Within r2SCAN, LaPd₄Si₁₂ [Im3̄] is found to have a Si quadrupolar asymmetry parameter ηQ of 0.54.